Calculated properties

With HSE12s, we obtain for BaPtGa₃ in I4mm a conventional cell volume of 220.4 Å³, a number of atoms in the cell of 10 and a volume per atom of 22.04 Å³.